## Ti2Fe2Co2InGa in P-4m2, #115
r2SCAN meta-GGA results
titanium 3d density of states at the Fermi energy per eV per titanium atom: 0.28
iron 3d density of states at the Fermi energy per eV per iron atom: 0.83
cobalt 3d density of states at the Fermi energy per eV per cobalt atom: 0.37
indium 5s density of states at the Fermi energy per eV per indium atom: 0.015
indium 5p density of states at the Fermi energy per eV per indium atom: 0.12
gallium 4s density of states at the Fermi energy per eV per gallium atom: 0.010

## C7H11NNiO8 in P-1, #2
r2SCAN+U+rVV10 results
magnetic moment per atom: 0.07 μB/atom